Simulation summary

CuGa$_{3}$As$_{2}$Te$_{2}$ (P$\bar{4}$m2, tetragonal), holes by r²SCAN with spin–orbit coupling (remark: The undoped crystal's own electrons and holes change the coefficient by 10 μV/K or more up to 10¹⁹ per cm³ at 600 K and up to 10¹⁹ at 900 K, and the second set's often at heavier doping and lower temperature too. Those values, of which some even have their sign reversed, hang on the gap, and on giving electrons and holes the same relaxation time. r2SCAN usually makes a gap too narrow. HSE06 gives these bands a gap of 0.80 eV) -> highest power factor over relaxation time (with a coefficient of at least 100 microvolt per K, 300 K) 6.8 ×10¹⁰ W/(m K² s), highest power factor over relaxation time (with a coefficient of at least 100 microvolt per K, 600 K) 33 ×10¹⁰ W/(m K² s)
Cu$_{2}$SiSe$_{3}$ (Cmc2$_{1}$, orthorhombic), electrons by HSE06 with spin–orbit coupling -> highest power factor over relaxation time (300 K) 12 ×10¹⁰ W/(m K² s), highest power factor over relaxation time (600 K) 31 ×10¹⁰ W/(m K² s), highest power factor over relaxation time (900 K) 46 ×10¹⁰ W/(m K² s)
HfZrTiNi2Pd2As4 (Pm), holes by r²SCAN with spin–orbit coupling (remark: The undoped crystal's own electrons and holes change the coefficient by 10 μV/K or more up to 10²⁰ per cm³ at 300 K, up to 10²¹ at 600 K and up to 10²¹ at 900 K, and the second set's often at heavier doping and lower temperature too. Those values, of which some even have their sign reversed, hang on the overlap, and on giving electrons and holes the same relaxation time. r2SCAN can close a real gap. HSE06 gives these bands no gap) -> highest power factor over relaxation time (300 K) 5.1 ×10¹⁰ W/(m K² s), highest power factor over relaxation time (600 K) 5.2 ×10¹⁰ W/(m K² s), highest power factor over relaxation time (900 K) 2.6 ×10¹⁰ W/(m K² s)
LiRhO2 (Fd-3m), electrons by r²SCAN with spin–orbit coupling -> highest power factor over relaxation time (300 K) 24 ×10¹⁰ W/(m K² s), highest power factor over relaxation time (600 K) 57 ×10¹⁰ W/(m K² s), highest power factor over relaxation time (900 K) 74 ×10¹⁰ W/(m K² s)
ordered GaSb$_{0.5}$P$_{0.5}$ (P$\bar{4}$m2, tetragonal), holes by r²SCAN with spin–orbit coupling (remark: The undoped crystal's own electrons and holes change the coefficient by 10 μV/K or more up to 10¹⁸ per cm³ at 600 K and up to 10¹⁹ at 900 K, and the second set's often at heavier doping and lower temperature too. Those values, of which some even have their sign reversed, hang on the gap, and on giving electrons and holes the same relaxation time. r2SCAN usually makes a gap too narrow. HSE06 gives these bands a gap of 0.68 eV) -> highest power factor over relaxation time (with a coefficient of at least 100 microvolt per K, 300 K) 3.8 ×10¹⁰ W/(m K² s), highest power factor over relaxation time (with a coefficient of at least 100 microvolt per K, 600 K) 20 ×10¹⁰ W/(m K² s), highest power factor over relaxation time (with a coefficient of at least 100 microvolt per K, 900 K) 50 ×10¹⁰ W/(m K² s)
KLaO2 (R-3m), electrons by r²SCAN with spin–orbit coupling -> highest power factor over relaxation time (300 K) 13 ×10¹⁰ W/(m K² s), highest power factor over relaxation time (600 K) 35 ×10¹⁰ W/(m K² s), highest power factor over relaxation time (900 K) 62 ×10¹⁰ W/(m K² s)
Sr$_{8}$Sb$_{4}$OF$_{2}$ (I4/mmm, tetragonal), electrons by r²SCAN with spin–orbit coupling -> highest power factor over relaxation time (300 K) 4.6 ×10¹⁰ W/(m K² s), highest power factor over relaxation time (600 K) 12 ×10¹⁰ W/(m K² s), highest power factor over relaxation time (900 K) 21 ×10¹⁰ W/(m K² s)
Sr$_{6}$ZrO$_{8}$ (Fm$\bar{3}$m, cubic), holes by r²SCAN with spin–orbit coupling -> highest power factor over relaxation time (300 K) 34 ×10¹⁰ W/(m K² s), highest power factor over relaxation time (600 K) 42 ×10¹⁰ W/(m K² s), highest power factor over relaxation time (900 K) 45 ×10¹⁰ W/(m K² s)
BeCdSn$_{2}$P$_{4}$ (I$\bar{4}$, tetragonal), holes by r²SCAN with spin–orbit coupling -> highest power factor over relaxation time (300 K) 12 ×10¹⁰ W/(m K² s), highest power factor over relaxation time (600 K) 40 ×10¹⁰ W/(m K² s), highest power factor over relaxation time (900 K) 75 ×10¹⁰ W/(m K² s)
Cu$_{2}$ZnSiSeS$_{3}$ (Cm, monoclinic), holes by r²SCAN with spin–orbit coupling -> highest power factor over relaxation time (300 K) 19 ×10¹⁰ W/(m K² s), highest power factor over relaxation time (600 K) 48 ×10¹⁰ W/(m K² s), highest power factor over relaxation time (900 K) 66 ×10¹⁰ W/(m K² s)
Ba$_{2}$InO$_{3}$Cl (P4/nmm, tetragonal), holes by HSE06 with spin–orbit coupling -> highest power factor over relaxation time (300 K) 7.7 ×10¹⁰ W/(m K² s), highest power factor over relaxation time (600 K) 14 ×10¹⁰ W/(m K² s), highest power factor over relaxation time (900 K) 21 ×10¹⁰ W/(m K² s)
Cu$_{2}$SiSe$_{2}$S (Cmc2$_{1}$, orthorhombic), electrons by r²SCAN with spin–orbit coupling (remark: The undoped crystal's own electrons and holes change the coefficient by 10 μV/K or more up to 10¹⁸ per cm³ at 900 K, and the second set's often at heavier doping and lower temperature too. Those values hang on the gap, and on giving electrons and holes the same relaxation time. r2SCAN usually makes a gap too narrow. HSE06 gives these bands a gap of 1.87 eV) -> highest power factor over relaxation time (300 K) 13 ×10¹⁰ W/(m K² s), highest power factor over relaxation time (600 K) 31 ×10¹⁰ W/(m K² s), highest power factor over relaxation time (900 K) 42 ×10¹⁰ W/(m K² s)
MgInF$_{3}$ (C2/m, monoclinic), holes by r²SCAN with spin–orbit coupling -> highest power factor over relaxation time (300 K) 19 ×10¹⁰ W/(m K² s), highest power factor over relaxation time (600 K) 38 ×10¹⁰ W/(m K² s), highest power factor over relaxation time (900 K) 48 ×10¹⁰ W/(m K² s)
Li$_{2}$PtF$_{6}$ (lithium hexafluoroplatinate(IV)) (P4$_{2}$/mnm, tetragonal), holes by HSE06 with spin–orbit coupling (remark: The holes are so heavy that they may hop rather than move in bands, which the calculation assumes) -> highest power factor over relaxation time (300 K) 3.3 ×10¹⁰ W/(m K² s), highest power factor over relaxation time (600 K) 2.0 ×10¹⁰ W/(m K² s), highest power factor over relaxation time (900 K) 1.4 ×10¹⁰ W/(m K² s)
Sr(BH4)2 (Pbcn), electrons by HSE06 with spin–orbit coupling -> highest power factor over relaxation time (with a coefficient of at least 100 microvolt per K, 300 K) 9.5 ×10¹⁰ W/(m K² s)
Sr$_{2}$CaBi$_{2}$ (P$\bar{3}$m1, trigonal), electrons by r²SCAN with spin–orbit coupling (remark: The undoped crystal's own electrons and holes change the coefficient by 10 μV/K or more up to 10¹⁸ per cm³ at 600 K and up to 10¹⁹ at 900 K, and the second set's often at heavier doping and lower temperature too. Those values hang on the gap, and on giving electrons and holes the same relaxation time. r2SCAN usually makes a gap too narrow. HSE06 gives these bands a gap of 0.32 eV) -> highest power factor over relaxation time (300 K) 5.2 ×10¹⁰ W/(m K² s), highest power factor over relaxation time (600 K) 16 ×10¹⁰ W/(m K² s), highest power factor over relaxation time (900 K) 29 ×10¹⁰ W/(m K² s)
BaSr(SeO3)2 (R-3), electrons by r²SCAN with spin–orbit coupling -> highest power factor over relaxation time (300 K) 22 ×10¹⁰ W/(m K² s), highest power factor over relaxation time (600 K) 36 ×10¹⁰ W/(m K² s), highest power factor over relaxation time (900 K) 41 ×10¹⁰ W/(m K² s)
LiCa$_{2}$SiN$_{3}$ (P2$_{1}$/c, monoclinic), electrons by r²SCAN with spin–orbit coupling -> highest power factor over relaxation time (300 K) 10 ×10¹⁰ W/(m K² s), highest power factor over relaxation time (600 K) 17 ×10¹⁰ W/(m K² s), highest power factor over relaxation time (900 K) 23 ×10¹⁰ W/(m K² s)
C$_{2}$H$_{3}$KS$_{3}$ (P2$_{1}$/c, monoclinic), electrons by r²SCAN with spin–orbit coupling -> highest power factor over relaxation time (300 K) 11 ×10¹⁰ W/(m K² s), highest power factor over relaxation time (600 K) 13 ×10¹⁰ W/(m K² s), highest power factor over relaxation time (900 K) 14 ×10¹⁰ W/(m K² s)
AgCuInGaTe$_{4}$ (I$\bar{4}$, tetragonal), holes by r²SCAN with spin–orbit coupling (remark: The undoped crystal's own electrons and holes change the coefficient by 10 μV/K or more up to 10¹⁸ per cm³ at 600 K and up to 10¹⁹ at 900 K, and the second set's often at heavier doping and lower temperature too. Those values, of which some even have their sign reversed, hang on the gap, and on giving electrons and holes the same relaxation time. r2SCAN usually makes a gap too narrow. HSE06 gives these bands a gap of 0.90 eV) -> highest power factor over relaxation time (300 K) 5.0 ×10¹⁰ W/(m K² s), highest power factor over relaxation time (600 K) 16 ×10¹⁰ W/(m K² s), highest power factor over relaxation time (900 K) 32 ×10¹⁰ W/(m K² s)
Er$_{2}$O$_{2}$S (erbium oxysulfide) (P$\bar{3}$m1, trigonal), holes by r²SCAN with spin–orbit coupling -> highest power factor over relaxation time (300 K) 11 ×10¹⁰ W/(m K² s), highest power factor over relaxation time (600 K) 28 ×10¹⁰ W/(m K² s), highest power factor over relaxation time (900 K) 43 ×10¹⁰ W/(m K² s)
ZnO (zinc oxide) (F$\bar{4}$3m, cubic), electrons by HSE06 with spin–orbit coupling -> highest power factor over relaxation time (300 K) 2.0 ×10¹⁰ W/(m K² s), highest power factor over relaxation time (600 K) 5.6 ×10¹⁰ W/(m K² s), highest power factor over relaxation time (900 K) 10 ×10¹⁰ W/(m K² s)
BaAsS2 (P21/c), holes by HSE06 with spin–orbit coupling -> highest power factor over relaxation time (300 K) 16 ×10¹⁰ W/(m K² s), highest power factor over relaxation time (600 K) 25 ×10¹⁰ W/(m K² s), highest power factor over relaxation time (900 K) 28 ×10¹⁰ W/(m K² s)
ThCN (C2/m, monoclinic), electrons by r²SCAN with spin–orbit coupling -> highest power factor over relaxation time (300 K) 16 ×10¹⁰ W/(m K² s), highest power factor over relaxation time (600 K) 28 ×10¹⁰ W/(m K² s), highest power factor over relaxation time (900 K) 40 ×10¹⁰ W/(m K² s)
thoreaulite (SnTa$_{2}$O$_{6}$), holes by HSE06 with spin–orbit coupling -> highest power factor over relaxation time (300 K) 6.9 ×10¹⁰ W/(m K² s), highest power factor over relaxation time (600 K) 14 ×10¹⁰ W/(m K² s), highest power factor over relaxation time (900 K) 20 ×10¹⁰ W/(m K² s)
Cu$_{2}$ZnSiSe$_{2}$S$_{2}$ (C2, monoclinic), electrons by r²SCAN with spin–orbit coupling -> highest power factor over relaxation time (with a coefficient of at least 100 microvolt per K, 300 K) 1.7 ×10¹⁰ W/(m K² s), highest power factor over relaxation time (with a coefficient of at least 100 microvolt per K, 600 K) 6.1 ×10¹⁰ W/(m K² s)
tetragonal strontium stannate, holes by r²SCAN with spin–orbit coupling -> highest power factor over relaxation time (300 K) 30 ×10¹⁰ W/(m K² s), highest power factor over relaxation time (600 K) 52 ×10¹⁰ W/(m K² s), highest power factor over relaxation time (900 K) 58 ×10¹⁰ W/(m K² s)
BaLa2O4 (Cmcm), holes by HSE06 with spin–orbit coupling -> highest power factor over relaxation time (300 K) 27 ×10¹⁰ W/(m K² s), highest power factor over relaxation time (600 K) 38 ×10¹⁰ W/(m K² s), highest power factor over relaxation time (900 K) 39 ×10¹⁰ W/(m K² s)
LiGaRh$_{4}$O$_{8}$ (F$\bar{4}$3m, cubic), holes by HSE06 with spin–orbit coupling -> highest power factor over relaxation time (300 K) 22 ×10¹⁰ W/(m K² s), highest power factor over relaxation time (600 K) 29 ×10¹⁰ W/(m K² s), highest power factor over relaxation time (900 K) 27 ×10¹⁰ W/(m K² s)
Sr$_{2}$CaAs$_{2}$ (Ibam, orthorhombic), holes by r²SCAN with spin–orbit coupling -> highest power factor over relaxation time (300 K) 9.5 ×10¹⁰ W/(m K² s), highest power factor over relaxation time (600 K) 25 ×10¹⁰ W/(m K² s), highest power factor over relaxation time (900 K) 36 ×10¹⁰ W/(m K² s)
BaSr$_{2}$AsN (P4/mmm, tetragonal), holes by HSE06 with spin–orbit coupling -> highest power factor over relaxation time (300 K) 9.1 ×10¹⁰ W/(m K² s), highest power factor over relaxation time (600 K) 30 ×10¹⁰ W/(m K² s), highest power factor over relaxation time (900 K) 54 ×10¹⁰ W/(m K² s)
LaAg(CO$_{3}$)$_{2}$ (C2/c, monoclinic), electrons by HSE06 with spin–orbit coupling -> highest power factor over relaxation time (300 K) 3.9 ×10¹⁰ W/(m K² s), highest power factor over relaxation time (600 K) 11 ×10¹⁰ W/(m K² s), highest power factor over relaxation time (900 K) 17 ×10¹⁰ W/(m K² s)